Computed values

## SrNiCuZn in No. 160
DFT (r2SCAN) results
lowest optical phonon at the zone centre (negative if imaginary): 65.01 cm⁻¹

## BaAuSi2P3 in No. 11
DFT-PBEsol results
lowest optical phonon at the zone centre (negative if imaginary): 38.27 cm⁻¹
mean electronic relative permittivity: 11.68
long-wavelength refractive index (mean over directions): 3.418

## MgWO4 (magnesium tungsten oxide) in No. 14
DFT (r2SCAN) results
lowest optical phonon at the zone centre (negative if imaginary): 11.65 cm⁻¹

## MgIn2SnAs4 in No. 121
DFT (r2SCAN) results
lowest optical phonon at the zone centre (negative if imaginary): 60.78 cm⁻¹

## Ge3Si5C8 in No. 156
DFT-PBEsol results
lowest optical phonon at the zone centre (negative if imaginary): 85.08 cm⁻¹
mean electronic relative permittivity: 7.469
mean lattice thermal conductivity at 300 K: 182.1 W/(m K)
lattice thermal conductivity across the c axis at 300 K: 225.5 W/(m K)
mean lattice thermal conductivity at 300 K with a single isotope of each element: 254.9 W/(m K)
long-wavelength refractive index (mean over directions): 2.733

## HfIr in No. 123
hybrid DFT (HSE06) results
lowest optical phonon at the zone centre (negative if imaginary): 124.8 cm⁻¹

## LaRuGa5 in P4/mmm
PET-OMAD-S (machine-learned potential) results
lowest optical phonon at the zone centre (negative if imaginary): 67.95 cm⁻¹

## GaAl2N3 in No. 139, -0.8% biaxial strain in the (001) plane
DFT (r2SCAN) results
lowest optical phonon at the zone centre (negative if imaginary): 208.0 cm⁻¹
mean lattice thermal conductivity at 300 K: 31.72 W/(m K)
lattice thermal conductivity across the c axis at 300 K: 36.30 W/(m K)
mean lattice thermal conductivity at 300 K with a single isotope of each element: 32.00 W/(m K)